[r2SCAN meta-GGA] cubic TaRuCoGa (space group F-43m, No. 216) (remark: other calculations of this phase find no net moment): magnetic moment per formula unit = 1.00 μB
[HSEsol] monoclinic Rb3Ca2NbO6 (space group C2/m, No. 12): magnetic moment per formula unit = 0.00 μB
[DFT (PBE)] hexagonal BaCo9As3P2 (space group P6_3/mmc, No. 194): magnetic moment per formula unit = 0.00 μB
[PBE+U] orthorhombic CoTlCrO4 (space group Imma, No. 74): magnetic moment per formula unit = 0.00 μB
[PBE+U] monoclinic KCrSn3O8 (space group Cm, No. 8) (remark: another spin order may be lower): magnetic moment per formula unit = 3.00 μB
[r2SCAN meta-GGA] monoclinic BeAl2SiN4 (space group Pc, No. 7): magnetic moment per formula unit = 0.00 μB
[r2SCAN meta-GGA] trigonal KSc4B4O2N (space group P-3m1, No. 164): magnetic moment per formula unit = 0.00 μB
[r2SCAN+D4] triclinic C5H2NCl5 (space group P1, No. 1): magnetic moment per formula unit = 0.00 μB
[DFT (PBE)] orthorhombic ScFe2Si2 (space group Pbcm, No. 57): magnetic moment per formula unit = 0.00 μB
[r2SCAN meta-GGA] Ti2Cu2Zn (space group Cmmm): magnetic moment per formula unit = 0.00 μB
[vdW-DF3-opt2] monoclinic LuBiSe3 (space group P2_1/m, No. 11): magnetic moment per formula unit = 0.00 μB
[r2SCAN meta-GGA] Lu6Nb3C8 (space group P1): magnetic moment per formula unit = 0.85 μB
[r2SCAN+rVV10] Ru2TiGe (space group Fm-3m): magnetic moment per formula unit = 0.00 μB
[r2SCAN meta-GGA] Gd3Y13O24 (space group P1): magnetic moment per formula unit = 7.00 μB
[DFT (PBEsol)] monoclinic SrCaNi4F12 (space group C2/m, No. 12) (remark: another spin order may be lower): magnetic moment per formula unit = 8.00 μB
[r2SCAN meta-GGA] Fe8Pt (space group I4/mmm): magnetic moment per formula unit = 22.43 μB
[r2SCAN meta-GGA] monoclinic Sr3Fe2Cu2As4 (space group P2/c, No. 13): magnetic moment per formula unit = 0.00 μB
[DFT (PBEsol)] orthorhombic CoFe2 (space group Fmmm, No. 69) (remark: another spin order may be lower): magnetic moment per formula unit = 6.83 μB
[DFT (PBEsol)] tetragonal KCeCo2O6 (space group P4/mmm, No. 123) (remark: another spin order may be lower): magnetic moment per formula unit = 3.33 μB
[r2SCAN meta-GGA] monoclinic Bi4Ti3O12: magnetic moment per formula unit = 0.00 μB
[DFT (PBEsol)] HfNbVIrO8 (space group Pmmm) (remark: another spin order may be lower): magnetic moment per formula unit = 1.22 μB
[optB86b-vdW] monoclinic K2VSbSe2S3 (space group P2_1/m, No. 11): magnetic moment per formula unit = 0.00 μB
[r2SCAN meta-GGA] CaLuPd2 (space group P4/mmm): magnetic moment per formula unit = 0.00 μB
[r2SCAN+rVV10] cubic LaCu12Be (space group Fm-3c, No. 226): magnetic moment per formula unit = 0.00 μB